Computed values

Q: What does r2SCAN give for wadsleyite (Mg2SiO4)?
A: The unit cell volume (Z = 8) is 538.2 Å³ and the volume per atom is 9.610 Å³.

Q: What does r2SCAN give for LuSe2 [P4/nmm]?
A: The unit cell volume (6 atoms) is 131.7 Å³.

Q: What does r2SCAN+SOC give for VMoC2 [R3m, no. 160]?
A: The unit cell volume (hexagonal axes, 12 atoms) is 116.2 Å³ and the volume per atom is 9.681 Å³.

Task: estimate the HSE06+D3(BJ) result for MgTl2Te4 [R-3m, no. 166].
Answer: unit cell volume (hexagonal axes, 21 atoms) 693.8 Å³ and volume per atom 33.04 Å³